Formula & Symmetry & Theory & Result \\
\hline
tetragonal Cs$_2$TeBr$_4$I$_2$ & I4/mmm, tetragonal & HSE06 & unit cell volume (Z = 2) 763.6 Å³; volume per atom 42.42 Å³ \\
PdTe2 & Pa-3 & PET-OMat-S (machine-learned potential) & unit-cell volume 299.2 Å³; number of atoms in the cell 12 \\
tetragonal Ir$_3$TiCa$_2$Ge$_4$ & P$\bar{4}$m2, tetragonal & r2SCAN & unit cell volume 183.6 Å³; number of atoms in the cell 10 \\
ZnCd2Se3 & P3m1 & PBEsol & volume of the conventional unit cell (12 atoms) 313.6 Å³ \\
rock-salt NaF & Fm-3m & r2SCAN & unit-cell volume (Z = 4) 96.96 Å³ \\
TiGe & F-43m & PET-OMAD-S (machine-learned potential) & unit cell volume (8 atoms) 191.9 Å³; volume per atom 23.99 Å³ \\
tetragonal Ni$_3$CuMo$_2$Ti$_6$ & I4mm, tetragonal & PET-OMat-S (machine-learned potential) & cell volume V 348.5 Å³; number of formula units Z 2 \\
rhombohedral Sn$_4$CuPd$_2$ & R$\bar{3}$m, rhombohedral & r2SCAN & conventional cell volume (hexagonal axes, Z = 3) 436.5 Å³ \\
monoclinic YCO & C2/m, monoclinic & MACE-MPA-0 (machine-learned potential) & volume of the conventional unit cell 175.6 Å³; number of formula units Z 4; volume per atom 14.63 Å³ \\
WSiGe & P3212 & PET-OMAD-S (machine-learned potential) & cell volume (9 atoms) 127.0 Å³; volume per atom 14.11 Å³ \\
monoclinic C$_7$H$_6$N$_2$S$_2$ & P2$_1$/c, monoclinic & r2SCAN+rVV10 & cell volume (68 atoms) 736.4 Å³; volume per atom 10.83 Å³ \\
rhombohedral BiFe$_2$ScO$_6$ & R3, rhombohedral & SevenNet-0 (machine-learned potential) & volume of the conventional unit cell (hexagonal axes, Z = 3) 362.6 Å³; volume per atom 12.09 Å³ \\
L10 CoFe & P4/mmm & PET-OMat-S (machine-learned potential) & volume of the conventional unit cell 20.36 Å³; number of formula units Z 1; volume per atom 10.18 Å³ \\
tetragonal RhCaN & P4/mmm, tetragonal & PBEsol & unit cell volume (3 atoms) 46.98 Å³ \\
Nb3CrAl2B2 & P3m1 & MS-B86bl & conventional cell volume 114.7 Å³; number of formula units Z 1 \\
GaGe3N5 & P63/m & r2SCAN & volume of the unit cell 649.1 Å³; number of formula units Z 6 \\